Computed values

HSE06 + SOC gives p-type carriers in LaY2N3 (C2/m, #12) a (PF/τ)_max (300 K, abs(S) ≥ 100 μV/K) of 29 ×10¹⁰ W/(m K² s).
HSE06 predicts that the (010) surface plane of Co2P2O7 (dicobalt diphosphate) (P21/c, #14) (t_film = 14.5 Å) (remark: not the ground state) has a maximum site-projected spin moment of 2.723 μ_B.